DFT results

YPtPb (P-62m)
functional: r2SCAN meta-GGA
total spin moment per formula unit: 0.00 μB

iron aluminum germanide (Fe3Al2Ge) (P-3m1)
functional: PBEsol+SOC
remark: other calculations of this phase find no net moment
magnetic moment: 0.99 μB/formula unit

Cs2MgF4 (I4/mmm)
functional: HSE06 hybrid DFT
magnetic moment: 0.00 μB per formula unit

LiAlTe2 (P3m1)
functional: r²SCAN+D3
total magnetic moment: 0.00 μB per formula unit

intermetallic CrGa (R-3m)
functional: DFT (PBEsol)
magnetic moment: 0.2 μB/formula unit

MnFeCo3Ni3 (C2/m)
functional: DFT (PBEsol)
remark: another spin order may be lower
net magnetic moment: 10.86 μB/formula unit

intermetallic TiFeCo6 (P4/mmm)
functional: r2SCAN meta-GGA
total magnetic moment: 11.32 μB per formula unit

intermetallic Th2Pd2Sn (P4/mbm)
functional: DFT (PBEsol)
total spin moment: 0.00 μB per formula unit

strontium gallium tantalum oxide (Sr2GaTaO6) (I4/m)
functional: DFT (PBE)
magnetic moment: 0.00 μB per formula unit

manganese niobium oxide (MnNbO3) (R-3c)
functional: r2SCAN meta-GGA
remark: another spin order may be lower
total spin moment: 4.0 μB/formula unit

thorium cobalt germanide (ThCoGe2) (Cmcm)
functional: DFT (PBEsol)
net magnetic moment: 0.00 μB/formula unit

CsLi3MgTe3 (Cmme)
functional: r²SCAN+rVV10
net moment: 0.00 μB/formula unit

potassium chromium telluride (K3CrTe2) (Ibam)
functional: r²SCAN+rVV10
magnetic moment: 0.00 μB/formula unit

tantalum platinum carbide (Ta8Pt2C7) (R-3m)
functional: r2SCAN meta-GGA
magnetic moment per formula unit: 0.00 μB

Cs4Mn3SnBr12 (Im-3m)
functional: r²SCAN+U+rVV10
magnetic moment per formula unit: 0.00 μB

intermetallic AuCo5Sn6 (P-3m1)
functional: DFT-LDA
total spin moment: 0.00 μB/formula unit